Calculated properties

## NaCl-type dysprosium monosulfide
r2SCAN results
unit cell volume (8 atoms): 166.7 Å³

## triclinic Hg₂Cu₄Si₂S₄Te₃Se [P1]
PET-OMat-S (machine-learned potential) results
unit cell volume (16 atoms): 371.8 Å³
volume per atom: 23.24 Å³

## monoclinic CuZnSr₄O₆ [C2/m]
r2SCAN results
unit-cell volume: 352.9 Å³
number of atoms in the cell: 24

## monoclinic BiY₆Sb₃As₂ [C2/m]
r2SCAN+rVV10 results
unit cell volume (24 atoms): 673.2 Å³

## Ca2ScAgTe4 [P2/m]
r2SCAN results
volume of the unit cell (8 atoms): 236.5 Å³

## tetragonal CdHfSc₂C [P4/mmm]
PET-OMAD-S (machine-learned potential) results
cell volume V (5 atoms): 89.82 Å³
volume per atom: 17.96 Å³

## rhombohedral Ti₂NO [R-3m]
PBEsol results
unit cell volume (hexagonal axes, Z = 3): 114.0 Å³

## cubic Ga₃Co₈Fe₄Ge [Pm-3m]
r2SCAN results
unit cell volume: 182.9 Å³
number of atoms in the cell: 16
volume per atom: 11.43 Å³

## hexagonal GaNaSeTe [P-6m2]
LDA results
volume of the unit cell (Z = 2): 233.4 Å³
volume per atom: 29.18 Å³

## tetragonal MnCuRb₂F₆ [I4/mmm]
r2SCAN+U results
unit cell volume: 294.6 Å³
number of atoms in the cell: 20
volume per atom: 14.73 Å³

## monoclinic KSb₂ [C2/m]
PBE results
volume of the conventional unit cell: 473.5 Å³
number of formula units Z: 4

## hexagonal ZrSeTe [P-6m2]
PBE+D3(BJ) results
conventional cell volume: 160.0 Å³
number of formula units Z: 2

## rock-salt TiN [Fm-3m]
PBEsol results
unit-cell volume: 74.43 Å³
number of atoms in the cell: 8

## Ca2CdTe2S [Immm]
optB88-vdW results
unit cell volume: 339.5 Å³
number of formula units Z: 2

## triclinic AlLiSi₃O₈ [P-1]
r2SCAN results
unit cell volume (26 atoms): 305.0 Å³

## cubic SnInLi₂ [F-43m]
r2SCAN results
volume of the conventional unit cell: 349.1 Å³
number of atoms in the cell: 16
volume per atom: 21.82 Å³

## ZnCdO2 [P-6m2]
PET-OMat-S (machine-learned potential) results
unit-cell volume (4 atoms): 56.80 Å³
volume per atom: 14.20 Å³

## Cr3Si-type Nb₃Si
SevenNet-l3i5 (machine-learned potential) results
cell volume (8 atoms): 135.1 Å³
volume per atom: 16.89 Å³

## trigonal NiBaTeO₆ [P312]
r2SCAN+U results
unit cell volume: 129.0 Å³
number of formula units Z: 1

## LiScO2 [I41/amd]
PBEsol results
unit cell volume: 159.5 Å³
number of formula units Z: 4

## monoclinic Sn₂Ba₆NBr [P2₁/c]
HSEsol results
unit-cell volume (Z = 2): 757.4 Å³

## IrAg2Zn6 [C2/m]
SevenNet-l3i5 (machine-learned potential) results
unit-cell volume: 273.0 Å³
number of atoms in the cell: 18
volume per atom: 15.17 Å³

## hexagonal NbTa₃₁Li₃₂O₆₄ [P-6m2]
r2SCAN results
volume of the unit cell (Z = 1): 1213 Å³

## GeS2 [Ibam]
PET-OMAD-S+D3(BJ) (machine-learned potential) results
remark: doubtful: it relaxed to a cell whose proportions differ from the given one's by over 8%
cell volume: 279.9 Å³
number of formula units Z: 4

## orthorhombic CoRu₅ [Pmmm]
PBEsol results
volume of the conventional unit cell: 77.15 Å³
number of formula units Z: 1

## tetragonal MgLiBN₂ [I-4m2]
r2SCAN results
cell volume: 125.2 Å³
number of atoms in the cell: 10
volume per atom: 12.52 Å³

## SnS2 [I-42d]
r2SCAN results
unit cell volume: 345.3 Å³
number of formula units Z: 4

## tetragonal AlIr₅Sc₄ [P4/mmm]
r2SCAN results
cell volume V (10 atoms): 159.3 Å³
volume per atom: 15.93 Å³

## tetragonal ordered LaSb₀.₅P₀.₅ [P4/mmm]
r2SCAN+rVV10 results
unit-cell volume: 125.6 Å³
number of atoms in the cell: 4
volume per atom: 31.39 Å³

## monoclinic GaNaSi₂O₆ [C2/c]
r2SCAN+rVV10 results
cell volume (40 atoms): 414.0 Å³

## monoclinic Co₂BaCs₂O₆ [C2/m]
r2SCAN+U results
cell volume V (22 atoms): 477.4 Å³
volume per atom: 21.70 Å³

## tetragonal MoTaSe [P4/nmm]
optB86b-vdW results
unit-cell volume (Z = 2): 110.0 Å³
volume per atom: 18.33 Å³